Computed values

Q: What does r²SCAN+U give for trigonal RaFeTeO$_{6}$ (P312, #149)?
A: The m* of holes parallel to the (001) plane is 4.8 m_e and the hole eff. mass (c direction) is 4.0 m_e.

Q: What does r²SCAN+rVV10 give for monoclinic AuAlS$_{2}$ (C2/c, #15)?
A: The hole effective mass at 12 degrees from the crystallographic c direction is 0.73 m_e, the m$_{h}$* (12° from a*) is 1.1 m_e and the m$_{h}$* along b is 1.5 m_e.

Q: What does DFT-r2SCAN give for δ-aluminum oxyhydroxide (Pmn2$_{1}$, #31)?
A: The hole eff. mass (c direction) is 0.93 m_e, the hole eff. mass (a direction) is 4.9 m_e and the m$_{h}$* along b is 12 m_e.

Q: What does r²SCAN+rVV10 give for orthorhombic SrLaAgTe$_{2}$Se (Cmcm, #63)?
A: The hole eff. mass (c direction) is 0.64 m_e, the hole eff. mass (a direction) is 0.71 m_e and the m$_{h}$* along b is 0.94 m_e.

Q: What does DFT-r2SCAN give for Li3HF2 (P3m1)?
A: The m* of holes parallel to the (001) plane is 1.4 m_e.

Task: estimate the DFT-r2SCAN result for CaSnN2 (R-3m).
Answer: m* of holes parallel to the (001) plane 0.89 m_e and hole eff. mass (c direction) 0.64 m_e

Task: estimate the r²SCAN+rVV10 result for trigonal KInZrCl$_{6}$ (P$\bar{3}$1c, #163).
Answer: m* of holes parallel to the (001) plane 0.78 m_e and hole eff. mass (c direction) 1.1 m_e

Q: What does DFT-r2SCAN give for orthorhombic LiAcVN$_{3}$ (Cmcm, #63)?
A: The hole eff. mass (c direction) is 0.26 m_e, the m$_{h}$* along b is 2.0 m_e and the hole eff. mass (a direction) is 5.9 m_e.

Q: What does r²SCAN+rVV10 give for monoclinic GaAl$_{2}$Te$_{3}$ (C2/m, #12)?
A: The effective hole mass along a direction 3° from the a axis is 0.34 m_e, the m$_{h}$* along b is 1.1 m_e and the effective mass of holes at 3° to the ab-plane normal is 1.6 m_e.

Task: estimate the r²SCAN+U+rVV10 result for trigonal Rb$_{3}$AgCo$_{2}$Cl$_{8}$ (P$\bar{3}$m1, #164).
Answer: m* of holes parallel to the (001) plane 2.1 m_e

Q: What does r²SCAN+rVV10 give for monoclinic La$_{2}$ONAt (C2/m, #12)?
A: The m$_{h}$* along b is 2.3 m_e and the effective hole mass along a direction 8° from the a axis is 38 m_e.

Task: estimate the r²SCAN+U result for monoclinic Na$_{2}$SrCoV$_{2}$O$_{8}$ (P2$_{1}$/c, #14).
Answer: m$_{h}$* along b 4.6 m_e

Q: What does r²SCAN+rVV10 give for tetragonal BaCdBiF (P4/nmm, #129)?
A: The m* of holes parallel to the (001) plane is 0.27 m_e.

Task: estimate the r²SCAN+rVV10 result for C4H6CoN14 (P-1).
Answer: hole effective mass at 4° from [101] 9.2 m_e

Task: estimate the DFT-r2SCAN result for orthorhombic Na$_{2}$FeS$_{2}$ (Ibam, #72).
Answer: hole eff. mass (c direction) 2.5 m_e and m$_{h}$* along b 32 m_e

Task: estimate the DFT-r2SCAN result for RbK3(SeO4)2 (P-3m1).
Answer: m* of holes parallel to the (001) plane 11 m_e and hole eff. mass (c direction) 19 m_e

Task: estimate the r²SCAN+U result for orthorhombic cobalt orthovanadate (Cmc2$_{1}$, #36).
Answer: hole eff. mass (a direction) 1.8 m_e, hole eff. mass (c direction) 3.0 m_e and m$_{h}$* along b 12 m_e

Q: What does r²SCAN+U+rVV10 give for monoclinic CrRhCl$_{6}$ (C2, #5)?
A: The hole effective mass at 14° from [10$\bar{1}$] is 2.8 m_e, the m$_{h}$* along b is 3.5 m_e and the hole effective mass at 15° from [101] is 4.0 m_e.

Q: What does r²SCAN+rVV10 give for monoclinic Cs$_{2}$Pm$_{2}$ZrS$_{6}$ (C2/m, #12)?
A: The m$_{h}$* along b is 0.63 m_e, the hole eff. mass (a direction) is 0.68 m_e and the effective mass of holes along c* is 24 m_e.

Q: What does DFT-r2SCAN give for trigonal Cs$_{2}$Zr(AsO$_{4}$)$_{2}$ (P$\bar{3}$, #147)?
A: The m* of holes parallel to the (001) plane is 20 m_e and the hole eff. mass (c direction) is 38 m_e.

Q: What does r²SCAN+U give for rhombohedral CoFe$_{3}$Sb$_{2}$(PO$_{4}$)$_{6}$ (R3, #146)?
A: The m* of holes parallel to the (001) plane is 5.3 m_e and the hole eff. mass (c direction) is 5.9 m_e.

Task: estimate the r²SCAN+rVV10 result for orthorhombic C$_{8}$H$_{16}$CuIN$_{2}$ (C222$_{1}$, #20).
Answer: hole eff. mass (a direction) 1.7 m_e and hole eff. mass (c direction) 3.1 m_e

Q: What does r²SCAN+rVV10 give for monoclinic C$_{16}$H$_{10}$ (P2$_{1}$/c, #14)?
A: The hole eff. mass (a direction) is 0.83 m_e and the m$_{h}$* along b is 0.88 m_e.

Task: estimate the r²SCAN+rVV10 result for monoclinic Ca$_{5}$MgCl$_{12}$ (C2/m, #12).
Answer: effective mass of holes along c* 0.81 m_e, hole eff. mass (a direction) 3.5 m_e and m$_{h}$* along b 3.5 m_e